First-principles data

crystal  symmetry  case  method  emission FWHM at 300 K for electron capture in charge state 0 [eV]
molybdenite (molybdenum disulfide)  P6$_{3}$/mmc, no. 194  substitutional Pd impurity at the Mo site (Pd$_{Mo}$)  r2SCAN+rVV10 with HSE06 band edges  0.19